Computed values

PBEsol gives Sn3TiC4 in P3m1 a Debye temperature derived from elastic moduli of 455.6 K.
mBEEF predicts that Sn7S2Se2Te3 in R-3m (remark: doubtful: it includes the strain energy of another functional's geometry) has an E_form of -0.26 eV per atom.
r²SCAN predicts that MnNdSi2 in Cmcm has a D(EF) of 0.31 per eV per atom.
r²SCAN+rVV10 gives CdSrBaAs2 in Cmc2_1 an average volume per atom of 30.1 A^3/atom.
r²SCAN+rVV10 gives TlRbGeOSe2 in C2/m an average volume per atom of 27.7 A^3/atom.
r²SCAN+rVV10 with HSE06 band edges predicts that Fm-3m BaF2(111) on Pna21 ZnGeN2(010) has a hole barrier from BaF2 into ZnGeN2 of -3.77 eV and an electron barrier from ZnGeN2 into BaF2 of 1.80 eV.
r²SCAN gives CrPd12Cu6 in R-3 an occupation n_3d per Cr atom of 4.8, a Cr 3d-band center vs. EF (occupied states) of -1.77 eV, an occupation n_4d per Pd atom of 9.4, a Pd 4d-band center vs. EF (occupied states) of -2.66 eV, an occupation n_3d per Cu atom of 9.8 and a Cu 3d-band center vs. EF (occupied states) of -2.09 eV.
r²SCAN+rVV10 gives P(010) grown on RbErO2(0001) a separation work of 0.31 J m⁻², a shortest nearest-neighbour distance across the interface of 3.58 angstrom and an interface dipole Δ of 2.78 eV.
r²SCAN predicts that BaCuMnSe3 in P21/m has an E_form of -1.14 eV per atom.
r²SCAN predicts that MnWSrP2 in I-4m2 has an E_form of -0.72 eV per atom.
r²SCAN predicts that WFePd6 in P4/mmm has a D(EF) of 0.50 per eV per atom.
r²SCAN gives Zn3AgY2 in Fmmm a resistivity × MFP, worst axis of 19.2 ×10⁻¹⁶ Ω m².
r²SCAN gives Ba2YbReO6 in Fm-3m an imaginary part of the interband dielectric function at 3 eV of 0.22 and an imaginary part of the interband dielectric function at 5 eV of 3.7.
r²SCAN gives AgMnIn4S8 in R3m a ⟨ωph⟩ of 185 cm-1, a Debye temperature θD from the average phonon frequency of 354 K, a zero-point energy of 34.3 meV/atom and a specific heat at constant volume at 298 K of 0.367 J/g·K.
r²SCAN+rVV10 with HSE06 band edges gives the NbIr3(110)/hexagonal BN(0001) contact (remark: this method failed a lab check: a barrier's change between two metals on one substrate) an n-type Schottky barrier of 2.32 eV and a p-type Schottky barrier of 3.20 eV.
r²SCAN gives Ba2BiAlS5 in Cmc21 a r²SCAN energy gap without spin-orbit interaction of 2.41 eV.
r²SCAN predicts that Pd6Ba2BSb in R-3m has an optical reflectivity R at 450 nm of 40 %, an optical reflectivity R at 550 nm of 48 %, an optical reflectivity R at 633 nm of 52 % and an optical reflectivity R at 650 nm of 51 %.
r²SCAN+rVV10 gives AgBSe2 in I-42d a density ρ of 6.10 g/cm³ and an atomisation energy per atom of 3.85 eV per atom.
HSEsol gives iseite (Mo3Mn2O8) a calculated Eg of 2.51 eV.
r²SCAN+U gives SnFeSr2O6 in P4/mmm a luminous transmittance of a 10 nm thick film of 81 %, a width of the hyperbolic region of 0.00 eV and an interband ε2 averaged over 800–2500 nm of 2.4.
r²SCAN+rVV10 predicts that a (101)-oriented surface of stannite-type CdCu2GeTe4 (top layer half a layer of Cd, then Te) has a surface relaxation Δz of the outer Cd atoms (relative to the slab center, outward positive) of -1.64 angstrom.
r²SCAN predicts that SrCa2PdO5 in Immm has an E_above_hull of 58 meV/atom, an atomisation energy per atom of 5.00 eV per atom and a density ρ of 4.87 g/cm³.
r²SCAN gives Pd5Sc4Ca in P4/mmm a ħω_p (intraband, unscreened) of 5.19 eV, a minimum principal-axis bare plasma energy ħω_p,min of 3.75 eV, an energy of the lowest plasmon mode of 10.55 eV, a localised surface plasmon Q factor (−ε1/ε2) for 633 nm light of 1.0, an absorptance averaged over the solar spectrum in the opaque limit of 36 % and a luminous transmittance of a 10 nm thick film of 55 %.
r²SCAN gives BaP8 in P-1 (absolute temperature 300 K) an ω at 50% κph accumulation of 40 cm-1 and an ω at 90% κph accumulation of 134 cm-1.
r²SCAN+SOC predicts that Hf3CoGa3Ge2 in P-62m has a Co orbital moment for magnetization along the c axis of 0.054 Bohr magnetons and a local orbital moment on Co for spin quantisation along the a axis of 0.073 Bohr magnetons.
r²SCAN+SOC gives p-type transport in ZnSr2P2 in Cmc2_1 a Seebeck coefficient at 300 K and a carrier concentration of 1e+18 cm⁻³ of 425 μV/K, a Seebeck coefficient at 300 K and a carrier concentration of 1e+19 cm⁻³ of 234 μV/K, a Seebeck coefficient at 300 K and a carrier concentration of 1e+20 cm⁻³ of 87 μV/K and a Seebeck coefficient at 300 K and a carrier concentration of 1e+21 cm⁻³ of 43 μV/K.
r²SCAN+U+rVV10 gives TiOF in Pmmn a CBM effective mass of 1.80 mₑ.
PBE0 gives a complex of C replacing O and Al replacing Zr in baddeleyite (zirconia) a complex binding energy (positive = bound) for Al_Zr¹⁻ + C_O³⁺ → (Al_Zr–C_O)²⁺ of 2.64 eV, a complex binding energy (positive = bound) for Al_Zr¹⁻ + C_O²⁺ → (Al_Zr–C_O)¹⁺ of 2.41 eV and a complex binding energy (positive = bound) for Al_Zr¹⁻ + C_O²⁻ → (Al_Zr–C_O)³⁻ of -0.33 eV.
r²SCAN gives Ga3Nb2Zr4C3 in C2/c an average partial charge on zirconium by Bader partitioning of 1.65 e, an average partial charge on niobium by Bader partitioning of 1.27 e, an average partial charge on gallium by Bader partitioning of -0.98 e and an average partial charge on carbon by Bader partitioning of -2.06 e.
r²SCAN with HSE06's shift predicts that amorphous (ZnO)0.8(SiO2)0.2 (remark: a learned potential made the glass) has a n (λ = 633 nm) of 1.880.
AM05 predicts that defect chalcopyrite HgGa2Se4 in I-4 has a direction-averaged hole mass mh (harmonic mean) of 0.245 mₑ.
r²SCAN predicts that Sr2BN2Br in R-3m has an average volume per atom of 21.7 A^3/atom.